Computed values

formula & symmetry & case & method & result \\
\hline
Li3Ni4MnO8 & C2/m, No. 12 & double counting: following, kelvin: 600 & PBEsol+DMFT at 600 K, paramagnetic & DMFT-calculated electronic gap of the paramagnet 0.0 eV; largest long-lived local moment of the paramagnet along a single axis from dynamical mean-field theory 2.9 Bohr magnetons; largest DMFT instantaneous local moment m_inst along the spin quantisation axis 3.08 Bohr magnetons \\
BaVS3 & Cmc21 & u: 7.0, double counting: following, kelvin: 600 & PBEsol+DMFT at 600 K with U = 7 eV, paramagnetic & DMFT-calculated electronic gap of the paramagnet 0.0 eV; effective mass enhancement from dynamical mean-field theory 3.2; DMFT Sommerfeld coefficient Cel/T per formula unit 38.7 mJ/(mol K²); largest long-lived local moment of the paramagnet along a single axis from dynamical mean-field theory 0.9 Bohr magnetons; largest DMFT instantaneous local moment m_inst along the spin quantisation axis 1.86 Bohr magnetons \\
CoO2 & P4_2/mnm, No. 136 & double counting: following, kelvin: 600 & PBEsol+DMFT at 600 K, paramagnetic & DMFT-calculated electronic gap of the paramagnet 0.0 eV; effective mass enhancement from dynamical mean-field theory 2.0; DMFT Sommerfeld coefficient Cel/T per formula unit 18.0 mJ/(mol K²); largest long-lived local moment of the paramagnet along a single axis from dynamical mean-field theory 0.6 Bohr magnetons; largest DMFT instantaneous local moment m_inst along the spin quantisation axis 1.53 Bohr magnetons \\
FeBe5 & F-43m, No. 216 & double counting: fixed, kelvin: 600 & PBEsol+DMFT at 600 K with a fixed double counting, paramagnetic & DMFT-calculated electronic gap of the paramagnet 0.0 eV; effective mass enhancement from dynamical mean-field theory 1.8; DMFT Sommerfeld coefficient Cel/T per formula unit 29.0 mJ/(mol K²); largest long-lived local moment of the paramagnet along a single axis from dynamical mean-field theory 0.9 Bohr magnetons; largest DMFT instantaneous local moment m_inst along the spin quantisation axis 1.79 Bohr magnetons \\
Y2FeGe6 & Amm2, No. 38 & double counting: fixed, kelvin: 600 & PBEsol+DMFT at 600 K with a fixed double counting, paramagnetic & DMFT-calculated electronic gap of the paramagnet 0.0 eV; effective mass enhancement from dynamical mean-field theory 1.9; DMFT Sommerfeld coefficient Cel/T per formula unit 34.4 mJ/(mol K²); largest long-lived local moment of the paramagnet along a single axis from dynamical mean-field theory 1.1 Bohr magnetons; largest DMFT instantaneous local moment m_inst along the spin quantisation axis 1.90 Bohr magnetons \\
Ni5Ga3 & Cmmm & - & PBEsol+DMFT at 600 K with a fixed double counting, paramagnetic & DMFT-calculated electronic gap of the paramagnet 0.0 eV; effective mass enhancement from dynamical mean-field theory 1.4; DMFT Sommerfeld coefficient Cel/T per formula unit 12.8 mJ/(mol K²); largest DMFT instantaneous local moment m_inst along the spin quantisation axis 1.00 Bohr magnetons; largest long-lived local moment of the paramagnet along a single axis from dynamical mean-field theory 0.1 Bohr magnetons \\
RbMn3Co2In6 & P6/mmm, No. 191 & double counting: fixed, kelvin: 600 & PBEsol+DMFT at 600 K with a fixed double counting, paramagnetic & DMFT-calculated electronic gap of the paramagnet 0.0 eV; largest long-lived local moment of the paramagnet along a single axis from dynamical mean-field theory 3.7 Bohr magnetons; largest DMFT instantaneous local moment m_inst along the spin quantisation axis 3.81 Bohr magnetons \\
MnCu & P4/mmm, No. 123 & double counting: fixed, kelvin: 600 & PBEsol+DMFT at 600 K with a fixed double counting, paramagnetic & DMFT-calculated electronic gap of the paramagnet 0.0 eV; largest long-lived local moment of the paramagnet along a single axis from dynamical mean-field theory 3.7 Bohr magnetons; largest DMFT instantaneous local moment m_inst along the spin quantisation axis 3.79 Bohr magnetons \\
Ca2Rh3O8 & R-3m & double counting: following, kelvin: 600 & PBEsol+DMFT at 600 K, paramagnetic & DMFT-calculated electronic gap of the paramagnet 0.0 eV; effective mass enhancement from dynamical mean-field theory 1.5; DMFT Sommerfeld coefficient Cel/T per formula unit 37.5 mJ/(mol K²); largest long-lived local moment of the paramagnet along a single axis from dynamical mean-field theory 0.4 Bohr magnetons; largest DMFT instantaneous local moment m_inst along the spin quantisation axis 1.37 Bohr magnetons \\
LiNiPd2 & I4/mmm, No. 139 & double counting: fixed, kelvin: 600 & PBEsol+DMFT at 600 K with a fixed double counting, paramagnetic & DMFT-calculated electronic gap of the paramagnet 0.0 eV; largest long-lived local moment of the paramagnet along a single axis from dynamical mean-field theory 0.7 Bohr magnetons; largest DMFT instantaneous local moment m_inst along the spin quantisation axis 1.06 Bohr magnetons \\
FeIr & Pm-3m, No. 221 & double counting: fixed, kelvin: 600 & PBEsol+DMFT at 600 K with a fixed double counting, paramagnetic & DMFT-calculated electronic gap of the paramagnet 0.0 eV; largest long-lived local moment of the paramagnet along a single axis from dynamical mean-field theory 2.5 Bohr magnetons; largest DMFT instantaneous local moment m_inst along the spin quantisation axis 2.79 Bohr magnetons \\
Cs6V2Cl5F7 & P4/mmm & double counting: following, kelvin: 600 & PBEsol+DMFT at 600 K, paramagnetic & DMFT-calculated electronic gap of the paramagnet 1.8 eV; largest long-lived local moment of the paramagnet along a single axis from dynamical mean-field theory 2.0 Bohr magnetons; largest DMFT instantaneous local moment m_inst along the spin quantisation axis 2.08 Bohr magnetons \\